| formula | symmetry | theory | maximum sphere-projected spin moment [μ_B] |
|---|---|---|---|
| tetragonal Sc$_{12}$Mg$_{3}$Hf | P4/mmm | r²SCAN | 0.53 |
| monoclinic Ag$_{2}$PtF$_{8}$ | C2/m | r²SCAN | 0.49 |
| tetragonal La$_{2}$MnPt$_{3}$Sb$_{4}$ | P$\bar{4}$m2 | r²SCAN | 3.92 |
| monoclinic Mn$_{2}$Pd$_{8}$Sb | C2/m | r²SCAN | 4.14 |